[r2SCAN+rVV10] RbMgAcCl6 in P-31c: electrons per atom (filled shells, Rb 4p) = 6.0, band centre from the valence band top (filled shells, Rb 4p) = -8.00 eV, electrons per atom (filled shells, Ac 6d) = 1.5, electrons per atom (filled shells, Ac 5f) = 0.4, band centre from the valence band top (filled shells, Ac 5f) = -0.89 eV, electrons per atom (filled shells, Cl 3p) = 5.6
[r2SCAN] RhLiRbCsBr6 in P3m1, (11-20) biaxial strain, ε_∥ = +3%, ε_⊥ = 0: static permittivity = 8.0